Simulation summary

r2SCAN meta-GGA predicts that MnAgZn (P4/nmm) has an imaginary part of the interband dielectric function at 0.5 eV of 105, an imaginary part of the interband dielectric function at 0.75 eV of 75, an imaginary part of the interband dielectric function at 1 eV of 38, an imaginary part of the interband dielectric function at 1.25 eV of 24, an imaginary part of the interband dielectric function at 1.5 eV of 15 and an imaginary part of the interband dielectric function at 2 eV of 12.
r2SCAN+U predicts that PdMnO₄ (P2₁/c, no. 14) has a hull distance of 22 meV per atom and a mass density of 6.33 g cm⁻³.
r2SCAN meta-GGA gives SrAl₂P₂O₈F₂ (P2₁2₁2₁, no. 19) a largest component of the Pockels tensor of 0.39 pm/V, a (n³r)_max of 1.55 pm/V and a max. EO figure of merit n³r/εr (εr parallel to the field) of 0.23 pm/V.
r2SCAN shifted to the HSE06 gap predicts that MnZn₄Se₅ (Cm, no. 8) has a calculated absorption onset relative to the band gap of 0.06 eV, a photon energy at which the direct absorption coefficient reaches 10 μm⁻¹ of 3.62 eV, a direct absorption coefficient at 589 nm of 0.00 per μm and a photovoltaic efficiency limit of a 0.5 μm film from direct optical transitions of 10.7 %.
r2SCAN+rVV10 predicts that Al₅La₁₀Br₄ (I4/mcm, no. 140) has a mean Bader effective charge QB of La of 1.09 e, a mean Bader effective charge QB of Al of -1.53 e and a mean Bader effective charge QB of Br of -0.81 e.
HSE06 hybrid DFT gives a Cu₂BaS₂(210) slab (Pnma, no. 62) (top layer Cu, then Cu and Ba, from the bulk band edges) a CBM depth below vacuum of 2.19 eV.
r2SCAN+rVV10 gives Si2BP (Cc) a formation energy from the elements of -0.13 eV per atom.
PET-OMat-S (machine-learned potential) gives RhTa (Pm3̄m, no. 221) a volume of 16.3 Å³/atom.
r2SCAN meta-GGA predicts that Ag8Hg3FeGe4O16 (Imm2) has a mass density of 7.23 g cm⁻³, an energy relative to competing phases of 90 meV per atom, an atomization energy per atom of 3.67 eV per atom and an electronic DOS g(EF) of 0.15 per eV per atom.
r2SCAN+rVV10 predicts that a tetragonal CuGaSe₂(110)/tetragonal MgSiAs₂(110) stack (remark: this method missed its lab check) has a hole barrier from CuGaSe₂ into MgSiAs₂ of 0.47 eV and an electron barrier from MgSiAs₂ into CuGaSe₂ of -0.40 eV.
r2SCAN meta-GGA predicts that Pd3Si (C2/m) has a DOS(EF) of 0.15 per eV per atom.
r2SCAN meta-GGA gives Lu₂C (R3̄m, no. 166) a calculated energy gap of 0.00 eV.
r2SCAN meta-GGA predicts that FeAcKH₆ (P3m1, no. 156) has a C33 of 44.45 GPa, a C44 of 17.64 GPa, a Poisson's ratio from the Hill-averaged bulk and shear moduli of 0.227, a longitudinal wave velocity of the polycrystalline aggregate of 3.719 km s⁻¹, a speed of sound (shear waves, polycrystal) of 2.210 km s⁻¹ and a θD from the mean sound velocity of 324.1 K.
r2SCAN shifted to the HSE06 gap gives Li2PuF6 (P-31m) a static index of refraction (electronic only) of 1.54, an ε∞ of 2.37, a real refractive index (589 nm) of 1.55, a birefringence in the long-wavelength limit of 0.035, a Δn at 589 nm of 0.037 and an Abbe number (νd) of 64.
r2SCAN meta-GGA predicts that Sr₂HgB₂O₆ (C2/m, no. 12) has a density-of-states mass of conduction electrons of 0.59 m₀, a CB effective density of states at 300 K of 1.1e+19 cm⁻³, a splitting between the lowest and second-lowest conduction bands of 2.95 eV, a hole effective mass mh* of 1.4 m₀, a hole density-of-states effective mass of 2.7 m₀ and an effective valence band density of states (300 K) of 1.1e+20 cm⁻³.
r2SCAN+U predicts that CaBi2NiO6 (P21/c) has a ⟨V_Bader⟩(Ca) of 11.4 Å^3, a ⟨V_Bader⟩(Bi) of 18.2 Å^3, a ⟨V_Bader⟩(Ni) of 6.7 Å^3 and a ⟨V_Bader⟩(O) of 12.6 Å^3.